First-principles data

r2SCAN predicts that V2WOs2Si [P-3m1] has a total magnetic moment of 0.00 μB per formula unit.
r2SCAN predicts that Be5Mn2Cr2S9 [I-4m2] has a net moment of 0.00 μB/formula unit.
r2SCAN predicts that Si2 Ti2 Y1 [I4/mmm] has a total spin moment of 0.00 μB/formula unit.
r2SCAN+rVV10 predicts that Ga1 Sc1 Zn1 [P63mc] has a magnetic moment per formula unit of 0.00 μB.
r2SCAN gives Cs3Mn2F7 [I4/mmm] a net moment of 0.00 μB/formula unit.
r2SCAN+rVV10 predicts that O7 Ti2 W1 [C2/m] has a magnetic moment per formula unit of 0.00 μB.
r2SCAN predicts that Rb6PdSi2 [R-3m] has a total spin moment of 0.00 μB/formula unit.
PBEsol gives Ce2 Cl1 N1 O1 [P21/m] (remark: another spin order may be lower) a net moment of 2.00 μB/formula unit.
PBEsol predicts that Fe1 Pd4 Ta1 [Cmmm] has a total magnetic moment per formula unit of 0.00 μB.
r2SCAN predicts that Hf5 Pd25 Te8 [I4/m] has a total spin moment of 0.00 μB/formula unit.
r2SCAN gives O2 Pt1 [C2/m] a total spin moment of 0.00 μB/formula unit.
r2SCAN predicts that Co1 O6 Pt3 [Cmmm] has a net magnetic moment of 0.00 μB per formula unit.
HSE06 gives Fe7 Sn1 [I4/mmm] (remark: another spin order may be lower) a total magnetic moment per formula unit of 19.32 μB.
r2SCAN predicts that As1 Zn1 Zr2 [P21/m] has a total spin moment of 0.00 μB/formula unit.
PBE+U predicts that Mn1 O9 Sr3 Ti2 [P63/mmc] (remark: another spin order may be lower) has a total magnetic moment of 3.0 μB per formula unit.
r2SCAN predicts that K1 O5 Pd1 Rb1 Te1 [C2/m] has a total magnetic moment of 0.00 μB per formula unit.
r2SCAN gives Cu2 O4 Sc1 [P42/mmc] a magnetic moment per formula unit of 0.00 μB.
r2SCAN predicts that Cu4 O8 Ti2 Zr1 [P2/m] has a total magnetic moment of 0.00 μB/formula unit.
r2SCAN+U predicts that Au2 F15 V2 [P-1] (remark: the magnetic order is undecided) has a net magnetic moment of 0.00 μB/formula unit.
r2SCAN+U+rVV10 gives Cs1 I6 Mg1 Ti1 [C2] a magnetic moment of 1.00 μB per formula unit.
PBEsol predicts that Hf1 Mn1 Pt1 Rh1 [F-43m] (remark: another spin order may be lower) has a total magnetic moment per formula unit of 4.35 μB.
r2SCAN predicts that Al4 C4 Ca1 Mg1 [P2/m] has a magnetic moment of 0.00 μB per formula unit.
r2SCAN+rVV10 predicts that O6 Sc10 Se9 [C2/m] has a magnetic moment of 0.00 μB/formula unit.
r2SCAN+U gives Mn7 Na32 Nb1 O32 [P1] (remark: the magnetic order is undecided) a net moment of 22.00 μB/formula unit.
r2SCAN+D4 gives Bi1 Cl6 Y1 [P-3] a total magnetic moment of 0.00 μB per formula unit.
PBE0 gives F6 Sn1 Sr1 [Fm-3m] a magnetic moment of 0.00 μB per formula unit.
PBE predicts that Ta2GaC MAX phase has a magnetic moment of 0.00 μB/formula unit.
r2SCAN+rVV10 predicts that Ca2 F2 Te4 Y3 [P-3m1] has a net moment per formula unit of 0.00 μB.
rev-vdW-DF2 gives Co1 Ir2 Pt1 Si2 [P3m1] (remark: another spin order may be lower) a total magnetic moment of 0.92 μB/formula unit.
r2SCAN+D4 gives C3 Cl1 Se1 [Pma2] a magnetic moment per formula unit of 0.00 μB.
vdW-DF-cx predicts that 1T-HfSe2 has a magnetic moment per formula unit of 0.00 μB.
r2SCAN+U gives MnReF6 [R-3] a magnetic moment of 2.0 μB per formula unit.